Task: estimate the r2SCAN meta-GGA result for glassy Ni$_{70}$W$_{30}$ (remark: a learned potential made the glass; some cells are partly ordered; this method failed its lab check).
Answer: total thermal conductivity at 300 K 5.99 W/(m K), electronic thermal conductivity at 300 K 5.33 W/(m K) and vibrational thermal conductivity at 300 K 0.66 W/(m K)

Task: estimate the r²SCAN+rVV10 shifted to the HSE06 gap result for trigonal Li₂PdI₆ (#162).
Answer: refractive index at 589 nm (across c) 2.79 and refractive index at 589 nm (along c) 2.34

Q: What does r²SCAN+U give for Ca$_2$NiPtO$_6$ (P2$_1$/c, No. 14)?
A: The mean on site force constant (Ca) is 120 N/m, the mean on site force constant (Ni) is 182 N/m, the mean on site force constant (Pt) is 624 N/m and the mean on site force constant (O) is 168 N/m.

Task: estimate the PBE0 result for Sc incorporated on the Hf sublattice complexed with Si incorporated on the Hf sublattice (ScHf–SiHf) in monoclinic hafnia.
Answer: binding energy (positive if they attract) (Sc_Hf(-1) + Si_Hf(+1) → Sc_Hf–Si_Hf(0)) 0.63 eV, binding energy (positive if they attract) (Sc_Hf(-1) + Si_Hf(0) → Sc_Hf–Si_Hf(-1)) 0.26 eV and binding energy (positive if they attract) (Sc_Hf(-1) + Si_Hf(-1) → Sc_Hf–Si_Hf(-2)) 0.15 eV

Task: estimate the r2SCAN meta-GGA result for Pd2AgAu (Imma).
Answer: plasma frequency 5.56 eV, rms Fermi velocity 6.29 ×10⁵ m/s, resistivity times mean free path 11.4 ×10⁻¹⁶ Ω m², lowest plasma frequency 5.43 eV, highest plasma frequency 5.64 eV and resistivity times mean free path along best axis 10.6 ×10⁻¹⁶ Ω m²

Task: estimate the r²SCAN+rVV10 result for a hexagonal Zr(10$\bar{1}$0)/wurtz-stannite Cu$_2$HgSiSe$_4$(010) junction, fit 2.
Answer: shortest distance across 2.57 Å and interface dipole -0.962 eV

Task: estimate the r2SCAN meta-GGA result for Mn$_3$Co$_{20}$B$_6$ (Fm$\bar{3}$m, No. 225).
Answer: mean linear thermal expansion at 300 K 12.8 ppm/K, mean linear thermal expansion from 300 to 1000 K 14.4 ppm/K, fully quasi harmonic thermal expansion at 300 K 13.8 ppm/K, electrons part of thermal expansion 0.2 ppm/K, mean Gruneisen parameter at 300 K 2.09 and thermal pressure at 300 K 7.7 MPa/K

Q: What does PET-OMat-S (machine-learned potential) give for CoCu$_5$Sn$_6$ (R$\bar{3}$, No. 148)?
A: The formation energy is -0.03 eV per atom.

Q: What does r²SCAN+rVV10 give for a film of cubic BeS(111)A on cubic BAs(111)B, fit 4 (remark: not checked against measurements)?
A: The valence offset (film less substrate) is -1.91 eV.

Q: What does r²SCAN + spin-orbit coupling give for holes in C8H4K2O4 (P21/c) (remark: The holes are so heavy that they may hop rather than move in bands, which the calculation assumes)?
A: The Seebeck coefficient at 900 K (doping 1e+18 per cm³) is 836 μV/K, the Seebeck coefficient at 900 K (doping 1e+19 per cm³) is 638 μV/K, the Seebeck coefficient at 900 K (doping 1e+20 per cm³) is 440 μV/K and the Seebeck coefficient at 900 K (doping 1e+21 per cm³) is 243 μV/K.

Q: What does HSE06 hybrid DFT give for Cr incorporated on the Bi sublattice (CrBi) in SrBi$_2$O$_6$ (P$\bar{3}$1m, No. 162)?
A: The transition level above valence band (+1/0) is 0.93 eV, the transition level below conduction band (+1/0) is 1.84 eV, the transition level above valence band (0/-1) is 2.15 eV and the transition level below conduction band (0/-1) is 0.62 eV.

Q: What does r²SCAN with spin-orbit coupling give for SbSe (P$\bar{3}$m1, No. 164)?
A: The inversion energy by r2SCAN (negative if inverted) is -0.15 eV.

Task: estimate the r2SCAN meta-GGA result for YTiCo$_{11}$ (Imm2, No. 44).
Answer: field gradient Vzz (Y) 1.58 ×10²¹ V/m², field gradient's asymmetry (Y) 0.46, field gradient Vzz (Ti) -2.95 ×10²¹ V/m², field gradient's asymmetry (Ti) 0.90, quadrupole coupling size (Ti) 17.6 MHz and highest NQR line (Ti) 3.44 MHz

Q: What does r2SCAN meta-GGA give for monoclinic Ca₂HfRuO₆ (#14)?
A: The mean Bader charge (Ca) is 1.60 e, the mean Bader charge (Hf) is 2.64 e, the mean Bader charge (Ru) is 1.88 e and the mean Bader charge (O) is -1.29 e.

Task: estimate the HSE06 + spin-orbit coupling result for electrons in PbTe (P63/mmc).
Answer: Seebeck coefficient at 300 K (doping 1e+20 per cm³) -34 μV/K

Q: What does r²SCAN+rVV10 give for Cu$_2$Te$_3$ (C2/m, No. 12)?
A: The interband ε2 (0.5 eV) is 97, the interband ε2 (0.75 eV) is 84, the interband ε2 (1 eV) is 53, the interband ε2 (1.25 eV) is 35, the interband ε2 (1.5 eV) is 25 and the interband ε2 (2 eV) is 14.